Within PBEsol+DMFT, YV2Ge2 (I4/mmm) is found to have a Sommerfeld coefficient of 6.515 mJ/(mol K²).